Crystal	Space group	Functional	Unit cell volume [Å³]	Number of atoms in the cell
YCu3Ge	P4mm, tetragonal	rev-vdW-DF2	83.05	5